DFT results

[HSE06 hybrid DFT] coesite (silicon(IV) oxide), As_Si, 8f site at (0.22, 0.41, 0.46) (remark: further charges may be stable): transition level above valence band (+1/-1) = 4.33 eV, transition level below conduction band (+1/-1) = 3.38 eV
[r2SCANh] Cd3O7Pb2 (Cmc2_1): calculated band gap = 0.8 eV
[r2SCAN meta-GGA] Ta6Zn7 (R-3m), Ta/Zn site exchange, charge: 0: energy to exchange two nearby atoms = 1.54 eV
[r2SCAN meta-GGA] CuIr3 (R-3m): bulk modulus = 312 GPa
[r2SCAN meta-GGA] Zr3NbFe4 (P4/mmm) (remark: metallic, and in good metals electrons carry most of the heat): bulk over shear modulus = 2.63, longitudinal sound speed = 5.28 km/s, transverse sound speed = 2.65 km/s, mean sound speed = 2.97 km/s, Debye temperature = 353 K, minimum lattice thermal conductivity = 0.94 W/(m K)
[r2SCAN meta-GGA] Cd2SeTe(001)–Zn interface: interface energy = 0.24 J/m²
[r2SCAN+rVV10 shifted to the HSE06 gap] AgAsNa2S4 (I-4): refractive index at long wavelengths = 2.27, electronic permittivity = 5.15, refractive index at 589 nm = 2.44, birefringence at long wavelengths = 0.138, birefringence at 589 nm = 0.190, onset of direct absorption at 1 per μm = 2.45 eV
[r2SCAN meta-GGA] Ga2TeS2 (Cc): electron density of states mass = 0.24 m_e, effective density of conduction states at 300 K = 2.9e+18 per cm³, distance to the next conduction band = 0.42 eV, hole mass = 1.0 m_e, hole density of states mass = 2.0 m_e, effective density of valence states at 300 K = 7.2e+19 per cm³